Task: estimate the rev-vdW-DF2 result for monoclinic Ta₂MoHfO₈ in P2/m, #10 (2 + 2 superlattice).
Answer: density of states within about 0.4 eV of the Fermi level 0.233 states/eV per atom

Task: estimate the SCAN result for rhombohedral Be₅B₁₂ in R3m, #160.
Answer: magnetic moment 0.0 μB/atom

Task: estimate the r2SCAN meta-GGA result for Cr3Al2Ge in P-3m1.
Answer: largest atomic moment 3.32 μB, magnetisation 0.00 T, size of the spin polarisation at Fermi level 0.00 % and lead of parallel spins over the best other order -94 meV per magnetic atom

Q: What does r2SCAN+rVV10 give for Ge3SeS2 in P21/m (at 300 K)?
A: The median free path (heat carriers) is 10 nm, the median speed (heat carriers) is 1.7 km/s and the median lifetime (heat carriers) is 5.5 ps.

Task: estimate the r2SCAN meta-GGA result for LiAgFeNbO5 in Pca21.
Answer: volume 12 Å³/atom

Task: estimate the PBE+D3 result for chalcopyrite zinc tin arsenide.
Answer: formation energy -0.1 eV/atom
Measurements on it find a formation enthalpy of -58.6 kJ/mol.

Q: What does r2SCAN+rVV10 with HSE06 band edges give for the cubic calcium telluride (100)/silica(001) (I4̄2d) heterointerface, lattice match 2?
A: The valence offset (film less substrate) is 4.93 eV and the conduction offset (film less substrate) is -0.877 eV.

Task: estimate the r2SCAN+U result for cubic Ru₂Mg₂Cu₃KO₁₂ in Pn3̄, #201.
Answer: largest atomic moment 1.30 μB, magnetisation 0.00 T and lead of parallel spins over the best other order -62 meV per magnetic atom

Q: What does evGW0@r2SCAN give for orthorhombic ordered Ba₀.₅Ca₀.₅HfO₃ in Imm2, #44?
A: The calculated smallest direct gap is 6.144 eV.

Q: What does r2SCAN meta-GGA give for orthorhombic lead magnesium tungstate?
A: The electron Frohlich coupling is 4.12, the electron polaron binding is 223 meV, the hole Frohlich coupling is 2.38, the hole polaron binding is 125 meV, the hole polaron mass is 1.1 m_e and the mean longitudinal polar phonon is 51 meV.

Q: What does DFT (PBEsol) give for a neutral aluminum-on-rhodium antisite (12-fold site) in tetragonal AlRh₃ in P4/mbm, #127 (32-atom cell)?
A: The density of states within about 0.4 eV of the Fermi level is 0.802 states/eV per atom.

Q: What does r2SCAN meta-GGA give for the (013) face of orthorhombic MgSiSbP in I2₁2₁2₁, #24 (remark: may be polar)?
A: The surface energy is 0.6 J/m2.

Q: What does r2SCAN shifted to the HSE06 gap give for orthorhombic MnCaSrS₃ in Pnma, #62?
A: The onset of direct absorption at 1 per μm is 3.32 eV, the calculated onset above band gap is 0.40 eV, the onset of direct absorption at 10 per μm is 3.74 eV, the direct absorption at 589 nm is 0.00 per μm and the efficiency of an ideal solar cell 0.5 μm thick by direct absorption is 1.9 %.

Q: What does r2SCAN+rVV10 give for orthorhombic Cu₂Ba₂As₃ in Cmcm, #63?
A: The electrons per atom (filled shells, Ba 5p) is 6.0, the band centre from the Fermi level (filled shells, Ba 5p) is -13.46 eV, the electrons per atom (filled shells, Cu 3d) is 9.8, the band centre from the Fermi level (filled shells, Cu 3d) is -2.94 eV, the electrons per atom (filled shells, As 4s) is 1.7 and the band centre from the Fermi level (filled shells, As 4s) is -10.64 eV.

Task: estimate the WC result for trigonal In₂YS₃ in P3̄m1, #164 (on the lattice of YSc2S3).
Answer: density of states within about 0.2 eV of the Fermi level 0.518 states/eV per atom

Q: What does r2SCAN meta-GGA give for monoclinic AlNbO4 in C2/m?
A: The shear modulus is 82.4 GPa, the Young's modulus is 216 GPa, the Poisson ratio is 0.31, the density is 4.33 g/cm³, the hydrostatic bulk modulus is 192 GPa and the universal anisotropy index is 0.44.